DFT results

crystal, space group, functional, result
CaInGeH, #156, PBE0, unit cell volume 81.20 Å³; number of atoms in the cell 4
CsZnSb, #187, WC, unit-cell volume 105.6 Å³; number of formula units Z 1
ε1-Cu3Ge, -, r²SCAN, conventional cell volume 98.96 Å³; number of atoms in the cell 8; volume per atom 12.37 Å³
CsRb2Sn3I9, P-3m1, PBE, volume of the unit cell (Z = 1) 737.5 Å³
Mg2Ni3Sn, R-3m, r²SCAN, "unit-cell volume (hexagonal axes, 18 atoms) 270.0 Å³"
WTi2S6, P-31m, OFR2, unit-cell volume 164.7 Å³; number of atoms in the cell 9
2H-SiC, #186, PBEsol, volume of the unit cell 41.34 Å³; number of atoms in the cell 4
YNi2B2C, I4/mmm, MACE-MPA-0 (machine-learned potential), unit cell volume (12 atoms) 130.1 Å³
WBiO4, #88, PBEsol, cell volume V (Z = 4) 325.0 Å³; volume per atom 13.54 Å³
SrCu2As2, #129, PBEsol, unit-cell volume (Z = 2) 180.9 Å³
2H-CrS2, #194, PET-MAD-S 1.6+D3(BJ) (machine-learned potential), volume of the unit cell 98.63 Å³; number of atoms in the cell 6; volume per atom 16.44 Å³
KNa2NiO2, #139, PET-OMat-S (machine-learned potential), cell volume (12 atoms) 203.9 Å³